DFT results

D03 Fe3Co | GGA-PBEsol | mean spin polarisation of the phonon-limited current: 75 % | largest phonon-limited transport spin polarisation along any direction: 75 % | magnitude of the mean spin polarization P of the phonon-limited conductivity: 75 % | phonon-limited resistivity along the most conductive direction at 300 K: 5.67 μΩ·cm
cubic MnCo (Pm-3m) | GGA-PBEsol | mean spin polarisation of the phonon-limited current: 1 % | largest phonon-limited transport spin polarisation along any direction: 1 % | magnitude of the mean spin polarization P of the phonon-limited conductivity: 1 % | phonon-limited resistivity along the most conductive direction at 300 K: 7.52 μΩ·cm